Computed values

When a sheet of BN is calculated with RPBE, the mean 2D Young's modulus is 270.8 N/m.